- LaNiSb [F-43m]: r²SCAN shear modulus 37 GPa, Young's modulus 96 GPa
- tetragonal MgAg2In [P4/mmm]: r²SCAN shear modulus 19.8 GPa, Young's modulus 54.4 GPa, Poisson ratio 0.37, density 7.75 g/cm³, hydrostatic bulk modulus 69.7 GPa, universal anisotropy index 3.5
- Sc3Ni2CuZn3 [P-62m]: r²SCAN shear modulus 31.3 GPa, Young's modulus 85.5 GPa, Poisson ratio 0.37, density 6.09 g/cm³, hydrostatic bulk modulus 107 GPa, universal anisotropy index 2.0
- α-zirconium nitride iodide [Pmmn]: r²SCAN+rVV10 shear modulus 28 GPa, Young's modulus 69 GPa
- orthorhombic InSnGeAs [Pmn21]: r²SCAN+rVV10 shear modulus 32 GPa, Young's modulus 81 GPa
- rhombohedral Ag3Sn2Te5 [R-3m]: r²SCAN+rVV10 shear modulus 21 GPa, Young's modulus 56 GPa
- rhombohedral YTi6Sn4 [R-3m]: r²SCAN shear modulus 54.5 GPa, Young's modulus 139 GPa, Poisson ratio 0.27, density 6.34 g/cm³, hydrostatic bulk modulus 100 GPa, universal anisotropy index 0.74
- orthorhombic K2MnTe2 [Ibam]: r²SCAN+rVV10 shear modulus 8.4 GPa, Young's modulus 22.2 GPa, Poisson ratio 0.32, density 3.64 g/cm³, hydrostatic bulk modulus 20.6 GPa, universal anisotropy index 1.1
- orthorhombic FeAl3Si2 [Pbcn]: r²SCAN shear modulus 90 GPa, Young's modulus 217 GPa
- monoclinic CoSbP [P21/c]: r²SCAN shear modulus 103 GPa, Young's modulus 248 GPa, Poisson ratio 0.20, density 7.20 g/cm³, hydrostatic bulk modulus 135 GPa, universal anisotropy index 0.53
- trigonal Pb2PoS [P-3m1]: r²SCAN shear modulus 21 GPa, Young's modulus 54 GPa
- trigonal LiLuTeS [P3m1]: r²SCAN+rVV10 shear modulus 18 GPa, Young's modulus 47 GPa
- hexagonal WRu3 [P-6m2]: r²SCAN shear modulus 144 GPa, Young's modulus 377 GPa
- hexagonal Re2OsC [P63mc]: r²SCAN shear modulus 268 GPa, Young's modulus 661 GPa
- trigonal Sr3Al2VO9 [P-3m1]: r²SCAN shear modulus 111 GPa, Young's modulus 277 GPa, Poisson ratio 0.25, density 5.17 g/cm³, hydrostatic bulk modulus 181 GPa, universal anisotropy index 0.21
- tetragonal Sc4Ni3Ru [P4/mmm]: r²SCAN shear modulus 51.9 GPa, Young's modulus 137 GPa, Poisson ratio 0.32, density 6.01 g/cm³, hydrostatic bulk modulus 124 GPa, universal anisotropy index 0.12
- rhombohedral Ca3BiO6 [R-3]: r²SCAN shear modulus 21.0 GPa, Young's modulus 58.9 GPa, Poisson ratio 0.40, density 4.66 g/cm³, hydrostatic bulk modulus 96.4 GPa, universal anisotropy index 2.3
- orthorhombic lead sulfite [Pnma]: r²SCAN shear modulus 23.2 GPa, Young's modulus 61.6 GPa, Poisson ratio 0.33, density 6.43 g/cm³, hydrostatic bulk modulus 58.9 GPa, universal anisotropy index 0.44 [measured: density = 6.468 g/cm³]
- Sc8CoPt2 [C2/m]: r²SCAN shear modulus 34.0 GPa, Young's modulus 89.7 GPa, Poisson ratio 0.32, density 6.02 g/cm³, hydrostatic bulk modulus 81.5 GPa, universal anisotropy index 0.26
- trigonal CoNi7Cu4 [P-3m1]: r²SCAN shear modulus 85.0 GPa, Young's modulus 223 GPa, Poisson ratio 0.31, density 9.28 g/cm³, hydrostatic bulk modulus 197 GPa, universal anisotropy index 1.3
- triclinic NaDyF4 [P1]: r²SCAN shear modulus 47 GPa, Young's modulus 120 GPa
- In3Ga8Al3 [Immm]: r²SCAN shear modulus 13.0 GPa, Young's modulus 36.2 GPa, Poisson ratio 0.39, density 5.96 g/cm³, hydrostatic bulk modulus 56.9 GPa
- Si6As8Se3 [P31m]: r²SCAN+D4 shear modulus 20 GPa, Young's modulus 48 GPa
- orthorhombic Ga2Ge2S7 [Cmc21]: r²SCAN shear modulus 20 GPa, Young's modulus 49 GPa